Computed values

compound	symmetry	functional	result
sodalite-type Ga₃Na₄Ge₃O₁₂Cl	-	DFT (r2SCAN)	electron Frohlich coupling 2.56; electron polaron binding 134 meV; electron polaron mass 0.76 m_e; mean longitudinal polar phonon 51 meV
half-Heusler GaPtTa	-	DFT (r2SCAN)	electron Frohlich coupling 0.141; electron polaron binding 3.8 meV; electron polaron mass 0.23 m_e; hole Frohlich coupling 0.232; hole polaron binding 6.2 meV
Na2TiO3	C2/c	DFT (r2SCAN)	electron Frohlich coupling 4.68; electron polaron binding 352 meV; hole Frohlich coupling 4.45; hole polaron binding 334 meV; mean longitudinal polar phonon 71 meV
Al₂GaBiSe₆	C2/c, No. 15	r²SCAN+rVV10 and r²SCAN	electron Frohlich coupling 1.52; electron polaron binding 32 meV; electron polaron mass 0.70 m_e; hole Frohlich coupling 2.76; hole polaron binding 59 meV; hole polaron mass 3.2 m_e
Li₂CaGeO₄ (lithium calcium germanate)	I4̄2m, No. 121	DFT (r2SCAN)	electron Frohlich coupling 2.13; electron polaron binding 152 meV; electron polaron mass 0.74 m_e; hole Frohlich coupling 4.95; hole polaron binding 368 meV; hole polaron mass 9.9 m_e
CdMg₂Te₃	Cc, No. 9	r²SCAN+rVV10 and r²SCAN	electron Frohlich coupling 0.514; electron polaron binding 14 meV; electron polaron mass 0.19 m_e; hole Frohlich coupling 1.13; hole polaron binding 32 meV; hole polaron mass 0.99 m_e
Al₁₇O₂₁N₃	P1, No. 1	DFT (r2SCAN)	electron Frohlich coupling 1.50; electron polaron binding 157 meV; electron polaron mass 0.52 m_e; hole Frohlich coupling 7.11; mean longitudinal polar phonon 102 meV
YAlO₃ (yttrium monoaluminate)	Cmcm, No. 63	DFT (r2SCAN)	electron Frohlich coupling 2.40; electron polaron binding 154 meV; electron polaron mass 0.71 m_e; hole Frohlich coupling 4.16; hole polaron binding 275 meV; hole polaron mass 3.7 m_e